DFT results

Q: What does HSE06 give for As substituting for Si in Pt3Si in C2/m (1 in 8)?
A: The substitution energy is 1.77 eV.

Q: What does r²SCAN+rVV10 with HSE06 band edges give for the point defect As_Ge in orthorhombic germanium monosulfide?
A: The transition level above valence band (+1/-1) is 1.07 eV and the transition level below conduction band (+1/-1) is 0.62 eV.

Task: estimate the r²SCAN+U result for NaCo2Mo2O10H3 (110) in C2/m, No. 12 (outermost layer Na (out of NaCoH), subsurface O, from the bulk band edges).
Answer: surface ionization energy 5.59 eV

Q: What does r2SCAN give for ScNbO2 in P2_1/m, No. 11?
A: The shear modulus is 75 GPa and the Young's modulus is 192 GPa.

Q: What does LDA give for Au2CuZn in P4/mmm, No. 123?
A: The lowest optical phonon at the zone centre (negative if imaginary) is 82.14 cm⁻¹.

Task: estimate the HSE12 result for InGaS2 in R3m, No. 160 (-0.5% axial strain in the [0001] direction).
Answer: calculated band gap 2.28 eV

Q: What does r2SCAN give for MgPd6P in R-3?
A: The electrons per atom (filled shells, Pd 4d) is 9.3, the band centre from the Fermi level (filled shells, Pd 4d) is -2.95 eV, the electrons per atom (filled shells, P 3p) is 3.2 and the band centre from the Fermi level (filled shells, P 3p) is -5.92 eV.

Task: estimate the r2SCAN result for Nb3W in Fm-3m.
Answer: elastic constant (C11) 304 GPa, elastic constant (C12) 160 GPa and elastic constant (C44) 23.0 GPa

Task: estimate the r²SCAN+rVV10 result for LiSiBO4 in I-4, No. 82.
Answer: formation energy -2.81 eV per atom

Task: estimate the EAM (force field) result for AgNi2Cu3 in P6/mmm, No. 191.
Answer: lowest optical phonon at the zone centre (negative if imaginary) -92.11 cm⁻¹

Task: estimate the PBEsol+SOC result for PdCo4Ag in F-43m, No. 216.
Answer: net magnetic moment 1.22 μB per atom

Task: estimate the r2SCAN result for Ni3Cu2P8 in P-1, No. 2.
Answer: volume 16.3 Å³ per atom